Computed values

intermetallic Ti5ZnGa3 [P63/mcm] | r²SCAN | net magnetic moment 0.00 μB/formula unit
iron cobalt silicide (FeCoSi) [Pnma] | optB86b-vdW | net magnetic moment 2.42 μB/formula unit
h-TiAl2 | r²SCAN | net magnetic moment 0.00 μB/formula unit
chromium germanide (Cr7Ge) [Im-3m] | r²SCAN | net magnetic moment 2.2 μB/formula unit
BaAl2Se2S2 [C2] | HSE | net magnetic moment 0.00 μB/formula unit
Nd3NSe3 [Pnma] | r2SCAN+D4 (remark: 4f moments left out) | net magnetic moment 0.00 μB/formula unit
iron cobalt phosphide (FeCoP) [P-62m] | revPBE | net magnetic moment 2.08 μB/formula unit
cesium mercury cadmium phosphide (Cs3HgCd2P3) [Pmmn] | r2SCAN+rVV10 | net magnetic moment 0.00 μB/formula unit